Computed values

We ran Stillinger-Weber (force field) on cubic ordered Cd0.25Hg0.75Se (space group P-43m, no. 215) and found that its E_mix (ref. HgSe and CdSe, both F-43m) is 0.059 meV atom⁻¹.
We ran HSEsol on tetragonal ordered Cd0.5Hg0.5Se (space group P-4m2, no. 115) (remark: doubtful: it includes the strain energy of another functional's geometry) and found that its E_mix (ref. HgSe and CdSe, both F-43m) is 3.743 meV atom⁻¹.